1. Sr4SnTe5 (I4/mmm): r2SCAN + SOC (remark: The undoped crystal's own electrons and holes change the coefficient by 10 μV/K or more up to 10¹⁸ per cm³ at 900 K, and the second set's often at heavier doping and lower temperature too. Those values hang on the gap, and on giving electrons and holes the same relaxation time. r2SCAN usually makes a gap too narrow. HSE06 gives these bands a gap of 1.07 eV) undoped Seebeck coefficient at 600 K in the density-of-states scattering model 128 μV/K, undoped Seebeck coefficient at 900 K in the density-of-states scattering model 93 μV/K
2. In5P3S3 (Pmm2): r2SCAN+rVV10 ratio of bulk to shear moduli (K/G) 2.43, longitudinal sound velocity 3.88 km/s, transverse speed of sound 2.00 km/s, average sound speed v_avg 2.24 km/s, T_D 224 K, minimum lattice thermal conductivity κ_min 0.50 W/m·K
3. Nb4SeS3 (P-6m2), (11-20) surface: PBEsol surface formation energy 1.30 J/m²
4. Zr2Ni4InAl (P-3m1): r2SCAN Ni–Al nearest-neighbor distance 2.50 Å, Ni–In nearest-neighbor distance 2.53 Å, Zr–Ni nearest-neighbor distance 2.62 Å
5. UAl4 (Imma), (1 2 1) facet: r2SCAN surface formation energy 1.31 J/m²
6. AgMnIn4S8 (R3m): r2SCAN volume dependence of the magnetic moment, ∂ln m/∂ln V 0.46, inverse volume compressibility 72.9 GPa
7. NbS2 (R-3m), (0001) plane strained biaxially by -1.5%: optB88-vdW lowest optical phonon frequency at Γ (imaginary shown as negative) 212.6 cm⁻¹
8. TiP-type ZrP: r2SCAN plasma frequency along the a axis 3.5 eV, plasma energy along the c axis 2.5 eV
9. Mo4GaSnC2 (P-6m2): r2SCAN density 8.84 g/cm^3
10. mullite-type Bi2Al4O9, oxygen self-interstitial (O_i), in the growth regime where the defect forms most readily: r2SCAN with HSE06 band edges (remark: further charges may be stable) E_form at the VBM (q = 0) 2.21 eV, E_form at the VBM (q = -1) 3.54 eV, E_form at the VBM (q = -2) 5.39 eV
11. Ni4GaGe3 (Pmc21): r2SCAN mean atomic volume 13.2 Å³ per atom
12. CdCl2-type NiCl2 (R-3m), at 600 K: r2SCAN+U+rVV10 median v_g of heat-carrying phonons along the κ_max direction 2.5 km/s, median phonon scattering time for heat-carrying modes in the direction of best heat conduction 2.8 ps
13. wurtz-kesterite Ag2FeSiS4, (0 1 1) facet, half a plane of Ag termination above Ag and S and, on the other side, half a plane of Ag termination above S: r2SCAN average surface energy 0.35 J/m², mean surface stress (f_xx + f_yy)/2 (tension positive) 0.1 N/m
14. Li2BeF4 (R-3), T/K = 600: r2SCAN wavenumber below which vibrational modes carry 50% of the heat current 55 cm⁻¹, wavenumber below which vibrational modes carry 90% of the heat current 187 cm⁻¹
15. YCu3P (I4mm): HSE06 elastic constant C33 132.2 GPa, elastic constant C44 50.69 GPa, VRH Poisson's ratio 0.324, longitudinal sound speed in the polycrystalline material 5.025 km/s, S-wave velocity of the polycrystalline material 2.562 km/s, Debye temperature (elastic) 342.4 K
16. AuHf3N2 (P63/mmc): r2SCAN ε″ (interband, 3 eV) 9.2, ε″ (interband, 5 eV) 6.0
17. MgZr4Co5 (P4/mmm): r2SCAN N_4d(E_F) of Zr in states/(eV·Zr atom) 0.66, N_3d(E_F) of Co in states/(eV·Co atom) 0.27
18. La3BiS3 (C2/m): PBEsol mean atomic volume 32.9 Å³ per atom
19. ZrTi3C2S2 (P3m1): r2SCAN R at λ = 450 nm 34 %, R at λ = 550 nm 43 %, R at λ = 633 nm 49 %, R at λ = 650 nm 49 %
20. YZnIn6 (P4/mmm): r2SCAN mean atoms-in-molecules (AIM) charge on Y 1.48 e, mean atoms-in-molecules (AIM) charge on Zn -0.05 e, mean atoms-in-molecules (AIM) charge on In -0.24 e
21. BiMo2S2 (P21/m): r2SCAN number of 6s electrons per bismuth atom in filled states 1.7, occupied Bi 6s band center relative to the Fermi level -11.27 eV, number of 6p electrons per bismuth atom in filled states 3.3, occupied Bi 6p band center relative to the Fermi level -2.98 eV, number of 4d electrons per molybdenum atom in filled states 5.3, occupied Mo 4d band center relative to the Fermi level -3.19 eV
22. anti-ThCr2Si2-type Gd2BiO2(001) on rhombohedral KNdS2(10-14): r2SCAN+rVV10 with HSE06 band edges (remark: this method failed a lab check: a barrier's change between two metals on one substrate; 4f levels left out) n-type barrier height 0.28 eV, p-type barrier height 2.79 eV
23. CoIr3 (Pm-3m): r2SCAN C_abs/V of a small sphere in water (400–700 nm) 7.3 μm²/μm³, C_abs/V of a small sphere in water (700–1350 nm) 1.7 μm²/μm³
24. BN (Fmm2), [001]–[010] shear strain: +5.4%: vdW-DF3-opt2 lowest optical phonon frequency at Γ (imaginary shown as negative) 740.6 cm⁻¹
25. TiTaInC (P63mc): PBEsol formation energy from the elements -0.66 eV atom⁻¹
26. LaPdAg2 (Cmcm): r2SCAN N(E_F) 0.39 per eV per atom
27. Y2ZnS4 (Pnma): r2SCAN Zn–S nearest-neighbor distance 2.28 Å, Y–S nearest-neighbor distance 2.72 Å
28. Ni7Ir3Si4 (C2/m): r2SCAN formation energy from the elements -0.40 eV atom⁻¹
29. Rh2MoIn (P4/mmm): r2SCAN bulk modulus B_0 216 GPa
30. LaCrO4(OH) (P21/c): r2SCAN vibrational Helmholtz free energy at 50 K 99 meV per atom, vibrational Helmholtz free energy at 100 K 97 meV per atom, vibrational Helmholtz free energy at 200 K 86 meV per atom, vibrational Helmholtz free energy at 298 K 68 meV per atom, vibrational Helmholtz free energy at 600 K -19 meV per atom, vibrational Helmholtz free energy at 1000 K -187 meV per atom
31. Zr2Co3Cu4 (Fmmm): r2SCAN magnitude of the Cu quadrupole coupling constant 17.2 MHz, highest NQR transition frequency for Cu 9.37 MHz
32. Ba3MoO6 (P21/c): r2SCAN ε_s 33.7